DFT results

LaLuIr2H4 (space group Amm2, no. 38), element: H by PET-MAD, harmonic (on a structure that the potential relaxed and DFT didn't) => first phononic band gap edge ratio from a machine-learned interatomic potential (upper/lower, 1 when there is no gap) 3.7, zero-point energy from a machine-learned potential 117.0 meV atom⁻¹, S_vib (298 K, MLIP) 186.4 J/(mol K), MLIP harmonic C_V(298 K) 117.6 J/(mol K), MLIP-predicted mean hydrogen phonon frequency 1155 cm-1, single-axis rms vibrational amplitude of hydrogen at 298 K with a machine learning interatomic potential 0.149 Å
Li2Hg2In (space group P4/mbm) by a learned potential, harmonic, on a structure that the potential relaxed and DFT didn't => first phononic band gap edge ratio from a machine-learned interatomic potential (upper/lower, 1 when there is no gap) 1.87, zero-point energy from a machine-learned potential 28.1 meV atom⁻¹, S_vib (298 K, MLIP) 211.5 J/(mol K)
CaMg2In (space group Fm-3m, no. 225) by PET-OMat, harmonic, on a structure that the potential relaxed and DFT didn't => first phononic band gap edge ratio from a machine-learned interatomic potential (upper/lower, 1 when there is no gap) 1.16, zero-point energy from a machine-learned potential 25.6 meV atom⁻¹, S_vib (298 K, MLIP) 158.0 J/(mol K)
Na2CuAu3 (space group R-3m, no. 166) by PET-OMAD, harmonic, on a structure that the potential relaxed and DFT didn't => first phononic band gap edge ratio from a machine-learned interatomic potential (upper/lower, 1 when there is no gap) 1.06, zero-point energy from a machine-learned potential 22.7 meV atom⁻¹, S_vib (298 K, MLIP) 247.2 J/(mol K)